{"compound": "ZrAl4C4", "space_group": "P-3m1", "method": "hybrid HSE06, quasi-harmonic to first order", "average linear thermal expansion coefficient at 300 K (HSE06) [ppm/K]": 6.0, "HSE06 average coefficient of linear thermal expansion between 300 and 1000 K [ppm/K]": 7.7, "mode-averaged Gruneisen parameter ⟨γ⟩ from HSE06 at T = 300 K": 1.39, "HSE06 thermal pressure coefficient at 300 K [MPa/K]": 3.32}
{"compound": "Sr5Cu", "space_group": "Cm", "method": "r2SCAN", "plasma energy ħω_p [eV]": 1.60, "square root of the mean-square Fermi velocity [×10⁵ m/s]": 2.86, "product of electrical resistivity ρ and carrier mean free path λ [×10⁻¹⁶ Ω m²]": 63.3, "ħω_p,min [eV]": 1.28, "highest plasma frequency ωp in any direction [eV]": 1.82, "ρ × λ (best axis) [×10⁻¹⁶ Ω m²]": 50.4}
{"compound": "NbGeO4", "space_group": "Cmmm", "system": "+2% biaxial strain in the (001) plane", "method": "PBEsol", "N(E) within ~0.2 eV of EF [states/eV per atom]": 0.269, "energy difference ΔE with respect to the unstrained lattice [meV atom⁻¹]": 10.80, "mean in-plane normal stress in the tension-positive convention [GPa]": 8.324}
{"compound": "Mg3WN3", "space_group": "Cmcm", "method": "r2SCAN + SOC", "remark": "The undoped crystal's own electrons and holes change the coefficient by 10 μV/K or more up to 10²⁰ per cm³ at 300 K, up to 10²⁰ at 600 K and up to 10²¹ at 900 K, and the second set's often at heavier doping and lower temperature too. Those values, of which some even have their sign reversed, hang on the overlap, and on giving electrons and holes the same relaxation time. r2SCAN can close a real gap", "Seebeck coefficient S of the undoped material at 300 K [μV K⁻¹]": 2, "Seebeck coefficient S of the undoped material at 600 K [μV K⁻¹]": -3, "Seebeck coefficient S of the undoped material at 900 K [μV K⁻¹]": -5}
{"compound": "In3GaP4", "space_group": "P-43m", "method": "r2SCAN", "strongest IR peak position [cm^-1]": 308, "integrated molar absorption coefficient of the strongest IR band [km/mol]": 2581, "total infrared intensity [km/mol]": 3082, "highest polar LO phonon frequency [cm^-1]": 352}
{"compound": "BeSnPAs", "space_group": "Cc", "method": "HSE06", "volume per atom [Å³/atom]": 20.9}
{"compound": "non-crystalline As41Ge22S37", "method": "r2SCAN+rVV10", "remark": "a learned potential made the glass", "specific mass [g/cc]": 3.78}
{"compound": "FeRhAs6", "space_group": "C2/m", "method": "r2SCAN", "elastic tensor component C11 [GPa]": 216, "elastic tensor component C12 [GPa]": 53.9, "elastic tensor component C13 [GPa]": 67.2, "elastic tensor component C22 [GPa]": 232, "elastic tensor component C23 [GPa]": 59.9, "elastic tensor component C33 [GPa]": 229}
{"compound": "La8Sn3Bi3", "space_group": "C2", "method": "r2SCAN+rVV10", "La 5d electron count per atom (filled states)": 2.1, "normalized first moment of the occupied La 5d projected density of states about EF [eV]": -1.93, "La 4f electron count per atom (filled states)": 0.1, "normalized first moment of the occupied La 4f projected density of states about EF [eV]": -1.48, "Sn 5s electron count per atom (filled states)": 1.4, "normalized first moment of the occupied Sn 5s projected density of states about EF [eV]": -7.04}
{"compound": "TlErSe2", "space_group": "R-3m", "measured": "TlErSe2 (monoclinic): density 7.56 g/cm³ (X-ray)", "method": "r2SCAN+rVV10", "shear modulus μ [GPa]": 28.1, "tensile modulus [GPa]": 70.4, "Poisson's ratio": 0.25, "volumetric mass density [g/cc]": 7.88, "bulk modulus B [GPa]": 47.7, "universal anisotropy": 0.77}
{"compound": "cubic Pd(111)/monoclinic Ta2O5(100) stack", "method": "r2SCAN+rVV10", "shortest interatomic distance across the interface [Å]": 2.11, "interface dipole barrier [eV]": 0.143}
{"compound": "Ca2OSe", "space_group": "Pnma", "method": "r2SCAN", "volumetric mass density [g/cc]": 3.64, "E_hull (compound itself excluded from the hull) [meV atom⁻¹]": 92, "cohesive energy (E_coh) [eV per atom]": 5.06}
{"compound": "FeAl(BO3)2", "space_group": "R-3", "system": "at 600 K", "method": "r2SCAN+U", "κph [W/m-K]": 9.6, "κL (isotopically pure) [W/m-K]": 9.9, "lattice thermal conductivity at a grain size of 100 nm [W/m-K]": 7.6, "lattice heat diffusivity [mm²/s]": 2.4, "CV [MJ/(m³ K)]": 4.08, "anharmonic phonon linewidth as a percentage of phonon frequency (weighted by heat capacity)": 1.9}
{"compound": "BaSr2As2", "space_group": "P-3m1", "system": "V_{As} defect, in the growth that favours it most", "method": "r2SCAN+rVV10 with HSE06 band edges", "remark": "further charges may be stable", "ΔHf (EF = E_VBM + Eg/2) [eV]": 1.07}
{"compound": "CaPtAs", "space_group": "I4_1md", "system": "neutral V_{As} defect, site 4a at 0 0 0.81, As-rich", "method": "r2SCAN", "energy of formation [eV]": 2.25}
{"compound": "Co5B2P", "space_group": "I4/mcm", "method": "r2SCAN", "volume per atom [Å³/atom]": 9.1}
{"compound": "NiPtCuSn", "space_group": "F-43m", "method": "r2SCAN", "Ni 3d partial density of states at the Fermi level per eV per Ni atom": 0.73, "Pt 5d partial density of states at the Fermi level per eV per Pt atom": 0.30, "Cu 3d partial density of states at the Fermi level per eV per Cu atom": 0.12, "Sn 5s partial density of states at the Fermi level per eV per Sn atom": 0.061, "Sn 5p partial density of states at the Fermi level per eV per Sn atom": 0.38}
{"compound": "V2SnSb", "space_group": "Pmmm", "system": "1 + 1 superlattice", "method": "PBEsol+DMFT", "largest persistent d-electron local moment in the paramagnet [Bohr magnetons]": 0.322, "largest unscreened (instantaneous) d-shell local moment [Bohr magnetons]": 1.922, "quasiparticle mass enhancement 1/Z": 1.378}
{"compound": "magnesia", "space_group": "P4_2/mnm", "method": "PET-OMat-S (machine-learned potential)", "minimum optical phonon frequency ω_min at the Γ point (imaginary modes negative) [cm^-1]": 101.9}
{"compound": "Ca3RhSi3", "space_group": "Cmcm", "method": "r2SCAN", "interband ε2 averaged over 800–2500 nm": 17}
{"compound": "NpCuAsO", "space_group": "P4/nmm", "method": "HSE06", "maximum local spin moment [Bohr magnetons]": 3.216}
{"compound": "zirconium titanate", "space_group": "P1", "system": "holes", "method": "HSE06 + SOC", "maximum PF/τ at 300 K [×10¹⁰ W/(m K² s)]": 6.0, "maximum PF/τ at 600 K [×10¹⁰ W/(m K² s)]": 15, "maximum PF/τ at 900 K [×10¹⁰ W/(m K² s)]": 21}
{"compound": "MnRhTiTe4", "space_group": "P1", "method": "r2SCAN", "shortest Ti–Te bond length [Å]": 2.66, "shortest Rh–Te bond length [Å]": 2.70, "shortest Mn–Te bond length [Å]": 2.74}
{"compound": "PaHSeCl", "space_group": "R3m", "method": "r2SCAN+rVV10", "electric field gradient Vzz at H [×10²¹ V/m²]": -0.50, "asymmetry parameter of the electric field gradient at H": 0.00, "H quadrupolar coupling constant CQ (absolute value) [MHz]": 0.035, "maximum hydrogen nuclear quadrupole resonance (NQR) frequency [MHz]": 0.026, "electric field gradient Vzz at Se [×10²¹ V/m²]": 2.01, "asymmetry parameter of the electric field gradient at Se": 0.00}